- Fe2Ca2N3 [C2/m]: SCAN+rVV10 (remark: doubtful: it includes the strain energy of another functional's geometry) formation energy -0.58 eV per atom
- GaAg2Mg8 [Immm]: r2SCAN width of hyperbolic range 0.00 eV, mean interband ε2 from 800 to 2500 nm 39
- InRu5Sc6 [Immm]: r2SCAN electrons per atom (filled shells, In 5p) 2.5, band centre from the Fermi level (filled shells, In 5p) -2.40 eV
- TlCs2Cl5 [I4mm]: HLE16 hole mass (harmonic mean over directions) 3.542 m_e
- Ni5Mg3Bi14As2O48 [P2]: r2SCAN+U (remark: the magnetic order is undecided) largest atomic moment 1.68 μB, magnetisation 0.03 T, lead of parallel spins over the best other order -9 meV per magnetic atom
- NiLaBC [P4/nmm]: r2SCAN quadrupole coupling size (Ni) 2.99 MHz, highest NQR line (Ni) 1.50 MHz, field gradient Vzz (B) -1.78 ×10²¹ V/m², field gradient's asymmetry (B) 0.00, quadrupole coupling size (B) 1.74 MHz, highest NQR line (B) 0.872 MHz
- Mg6Ca6Sr [Immm]: r2SCAN volume 33.8 Å³ per atom
- Ru4ZrSi2 [Pnma]: r2SCAN mean Bader charge (Zr) 1.74 e, mean Bader charge (Ru) -0.78 e, mean Bader charge (Si) 0.70 e
- half-Heusler RhThSb, for T = 300 K: r2SCAN+rVV10 median free path (heat carriers) 18 nm, median speed (heat carriers) 2.0 km/s, median lifetime (heat carriers) 8.5 ps
- CaLiCl3 [Cmc2_1], +3.38% shear, axes [001] and [010]: HSE06+BSE binding energy of the lowest direct exciton 1.120 eV, refractive index at 589 nm with excitons 1.883
- FeWB [Pnma], dilute Si impurity: r2SCAN (remark: it replaces B) heat of solution at saturation 1.19 eV, change of volume 7.1 Å³ per solute atom
- CaYCuSe3 [Cmcm]: optPBE-vdW hole mass (harmonic mean over directions) 0.580 m_e
- C3H8Cl5N2NaO2Os [P-1]: r2SCAN+rVV10 bulk modulus 17 GPa
- K3Na4Si3BF22 [Imm2]: r2SCAN (remark: has imaginary modes) most imaginary phonon frequency -27 cm-1, highest phonon frequency 1124 cm-1, highest longitudinal phonon frequency at gamma 1124 cm-1
- NiInTiS3 [P21/m]: r2SCAN elastic constant (C11) 42.7 GPa, elastic constant (C12) 22.3 GPa, elastic constant (C13) 23.2 GPa, elastic constant (C22) 106 GPa, elastic constant (C23) 25.8 GPa, elastic constant (C33) 72.3 GPa
- Y2ScRh3Ni3In3 [Imm2]: r2SCAN+rVV10 volume 16.8 Å³ per atom
- YPd9Sn2 [P4/mmm]: r2SCAN field gradient Vzz (Y) 0.68 ×10²¹ V/m², field gradient's asymmetry (Y) 0.00, field gradient Vzz (Sn) -0.87 ×10²¹ V/m², field gradient's asymmetry (Sn) 0.00
- Ga3Pd2Ca [P6/mmm]: r2SCAN permittivity at 633 nm (ε1) -8.2, permittivity at 633 nm (ε2) 9.4
- Ga2Ag2TeS3 [C2], Si_Ga defect: HSE06 transition level above valence band (+1/0) 1.89 eV, transition level below conduction band (+1/0) 0.02 eV
- AgSrSF(101) [P4/nmm], S-terminated, with AgF beneath: r2SCAN surface energy 0.73 J/m²
- BiAsN [C2/m]: r2SCAN shifted to the HSE06 gap + spin-orbit coupling (remark: The value of refractive_index_at_long_wavelengths lies beyond what a crystal can have, so it's doubtful; The value of electronic_permittivity lies beyond what a crystal can have, so it's doubtful) electronic permittivity 140, birefringence at long wavelengths 11.441, birefringence at 589 nm 2.041, onset of direct absorption at 1 per μm 0.40 eV, theoretical onset above band gap 0.15 eV
- Rb2HoTmSe4 [P2/m]: r2SCAN+rVV10 electron mass (along b) 0.45 m_e, electron mass (at 3° from a) 0.46 m_e, electron mass (at 3° from the normal to the ab plane) 0.67 m_e
- LaTa3O9 [C2/m]: r2SCAN elastic constant (C44) 58.8 GPa, elastic constant (C55) 58.0 GPa, elastic constant (C66) 170 GPa, elastic constant (C15) 0.9 GPa, elastic constant (C25) -0.7 GPa, elastic constant (C35) 1.4 GPa
- NpUBa2S6 [P2_1/c]: r2SCAN+rVV10 formation energy -2.14 eV per atom